{"compound": "Sr3Pt2Bi4", "space_group": "C2/m, monoclinic", "method": "r2SCAN+rVV10", "theoretical energy band gap [eV]": 0.00}
{"compound": "ZrTi2N2", "space_group": "P-3m1", "system": "(01-13) surface", "method": "r2SCAN", "E_surf [J m⁻²]": 1.80}
{"compound": "FeTaO4", "space_group": "P2/c", "system": "at 600 K", "method": "r2SCAN+U", "cutoff frequency for 50% of the phonon heat transport in 100 nm grains [1/cm]": 89, "cutoff frequency for 90% of the phonon heat transport in 100 nm grains [1/cm]": 341}
{"compound": "(10-10)-oriented CaCu5-type ThFe5 surface", "method": "r2SCAN", "ΔE_O* (r2SCAN) [eV]": -2.992}
{"compound": "C2H5LiS", "space_group": "P21/c", "system": "holes", "method": "r2SCAN + spin-orbit coupling", "S at carrier concentration 1e+18 cm⁻³ and T = 600 K [uV/K]": 785, "S at carrier concentration 1e+19 cm⁻³ and T = 600 K [uV/K]": 587, "S at carrier concentration 1e+20 cm⁻³ and T = 600 K [uV/K]": 388, "S at carrier concentration 1e+21 cm⁻³ and T = 600 K [uV/K]": 185}
{"compound": "CrMnAlB2", "space_group": "Amm2, orthorhombic", "method": "r2SCAN", "formation energy [eV per atom]": -0.39}
{"compound": "CuInTe2(110) deposited on PbTe(110)", "method": "r2SCAN+rVV10", "work of separation (WoS) [J m⁻²]": 0.73, "minimum interfacial distance [Å]": 2.65, "interfacial dipole [eV]": 0.43}
{"compound": "(10-10)-oriented Sc5Bi3S surface", "space_group": "P6_3/mcm, hexagonal", "system": "Bi termination above Sc", "method": "r2SCAN", "work function Φ [eV]": 4.03}
{"compound": "Co2Ir6Ga", "space_group": "P4_2/mnm, tetragonal", "method": "r2SCAN + spin-orbit coupling", "magnetocrystalline anisotropy field μ₀H_A [T]": 28, "hardness parameter κ": 5.52, "theoretical maximum energy product [kJ/m³]": 43, "magnetization due to electron spin [T]": 0.46}
{"compound": "VFe2Zn", "space_group": "Fm-3m, cubic", "method": "r2SCAN", "density of electronic states at εF [per eV per atom]": 1.25}
{"compound": "W2Ru4IrPt", "space_group": "P1, triclinic", "method": "PET-MAD-S 1.6 (machine-learned potential)", "formation energy [eV per atom]": -0.27}
{"compound": "C2/m Pt3Si(10-1) on Fm-3m Co2FeAl(110)", "method": "r2SCAN+rVV10", "work of separation (WoS) [J m⁻²]": 3.96, "minimum interfacial distance [Å]": 2.20, "junction contact potential [eV]": 0.42}
{"compound": "MgTaN2", "space_group": "I4_1/amd, tetragonal", "method": "G0W0 from r2SCAN", "hot-electron lifetime at 2 eV (G0W0) [fs]": 4.9, "electron IMFP at 2 eV (G0W0) [nm]": 2.76, "electron IMFP at 5 eV (G0W0) [nm]": 1.8}
{"compound": "Ti2Cu2Co2ZnAl", "space_group": "P-4m2", "system": "on the lattice of Ti2Ir2Co2ZnAl", "method": "PBEsol", "D(E) averaged from about 0.2 eV below to about 0.2 eV above EF [states/eV per atom]": 0.943, "arithmetic mean of the Voigt and Reuss shear moduli [GPa]": 53.31, "aggregate Young's modulus Y (VRH) [GPa]": 141.9, "second-order elastic constant C11 [GPa]": 232.8, "second-order elastic constant C12 [GPa]": 64.45, "second-order elastic constant C13 [GPa]": 122.0}
{"compound": "Ti2V6SiGe3", "space_group": "C2", "method": "PBEsol", "formation energy [eV per atom]": -0.38}
{"compound": "La6In5Al", "space_group": "Immm", "method": "r2SCAN", "color coordinate L*": 82, "CIELAB a* (+ red, − green)": -5, "CIE b*": 1, "CIELAB chroma C*": 5}